formula; space group; case; theory; remark; maximum directional κL at room temperature from the r2SCAN+U phonon Boltzmann transport equation [W/(m·K)]; average κL at room temperature without isotope scattering (r2SCAN+U, phonon BTE) [W/(m·K)]; κL along a at room temperature (BTE, r2SCAN+U) [W/(m·K)]; b-axis lattice thermal conductivity κl at room temperature from Boltzmann transport theory at the r²SCAN+U level [W/(m·K)]; κL along c at room temperature (r2SCAN+U, phonon BTE) [W/(m·K)]
MgFeGe₂O₆; C2/c; temperature: 300; r2SCAN+U; without scattering by spins; 12.45; 8.97; 7.31; 7.25; 11.09